DFT results

| formula | space group | functional | remark | result |
|---|---|---|---|---|
| Hf2Ni2Sn | P-3m1 | DFT (r2SCAN) | - | volume of the conventional unit cell (5 atoms) 90.80 Å³ |
| monoclinic MgNi2O3 | C2/m, No. 12 | DFT (PBEsol) | doubtful: the cell isn't fully relaxed | volume of the conventional unit cell 215.5 Å³; number of atoms in the cell 24 |
| Cu2O3 | Pn-3m | PET-OMat-S (machine-learned potential) | - | cell volume (10 atoms) 103.5 Å³ |
| double perovskite Cs2AgAsCl6 | Fm-3m | r2SCAN+rVV10 | - | unit-cell volume (40 atoms) 1106 Å³; volume per atom 27.66 Å³ |
| Hf5B4N | R-3m | DFT (PBEsol) | - | unit cell volume (hexagonal axes, Z = 3) 395.4 Å³ |
| hexagonal Y2NiGe3 | P6/mmm, No. 191 | DFT (r2SCAN) | - | unit-cell volume (Z = 2) 235.0 Å³ |
| Cs2LiRhF6 | Fm-3m | SG4 | - | unit cell volume (40 atoms) 624.5 Å³ |
| NiTa2O6 | P42/mnm | vdW-DF-cx | - | volume of the conventional unit cell 202.5 Å³; number of formula units Z 2 |
| LaCoC2 | Amm2 | DFT (PBEsol) | - | unit cell volume (8 atoms) 105.9 Å³ |
| rhombohedral AgSnTe3 | R3m, No. 160 | r2SCAN+rVV10 | - | volume of the unit cell (hexagonal axes, Z = 3) 419.4 Å³ |
| rhombohedral LuY | R-3m, No. 166 | SevenNet-l3i5 (machine-learned potential) | - | volume of the conventional unit cell (hexagonal axes, Z = 3) 184.8 Å³; volume per atom 30.79 Å³ |
| tetragonal RhPd | I4_1/amd, No. 141 | DFT (r2SCAN) | - | unit cell volume 114.2 Å³; number of atoms in the cell 8; volume per atom 14.27 Å³ |
| tetragonal IrAlO4 | I4_1md, No. 109 | hybrid DFT (HSE06) | - | cell volume V (24 atoms) 231.1 Å³ |
| monoclinic SiAsCl2 | C2/m, No. 12 | r2SCAN+D4 | - | conventional cell volume (Z = 4) 420.8 Å³ |
| tetragonal TaPd6Al | P4/mmm, No. 123 | DFT (PBEsol) | - | cell volume V 116.8 Å³; number of formula units Z 1 |
| tetragonal Cs2HfNiAs2 | P-4m2, No. 115 | r2SCAN+rVV10 | - | cell volume V 215.1 Å³; number of atoms in the cell 6 |
| cubic TiPdPb | F-43m, No. 216 | SOGGA11-X | - | unit cell volume (12 atoms) 245.3 Å³; volume per atom 20.44 Å³ |
| tetragonal Tl2GaAl2N5 | I-4m2, No. 119 | DFT (r2SCAN) | - | volume of the conventional unit cell (20 atoms) 262.0 Å³; volume per atom 13.10 Å³ |
| zinc silicate phase III | - | N12 | - | unit cell volume 347.1 Å³; number of atoms in the cell 28 |
| CoVO4 | Cmmm | DFT (PBEsol) | - | volume of the unit cell (12 atoms) 108.4 Å³ |
| tetragonal Sr3Ga2O6 | I4/mmm, No. 139 | HSE06+D3 | - | unit cell volume 289.7 Å³; number of atoms in the cell 22 |
| monoclinic Li4TiSnN4 | C2/m, No. 12 | DFT (r2SCAN) | - | conventional cell volume 187.8 Å³; number of formula units Z 2 |
| tetragonal sodium yttrium oxide (NaYO2) | I4_1/amd, No. 141 | PET-OMat-S (machine-learned potential) | - | unit-cell volume (16 atoms) 221.1 Å³ |
| SiSeH2 | Cm | SCAN+rVV10 | doubtful: it relaxed to a cell whose proportions differ from the given one's by over 8% | volume of the unit cell (8 atoms) 161.4 Å³ |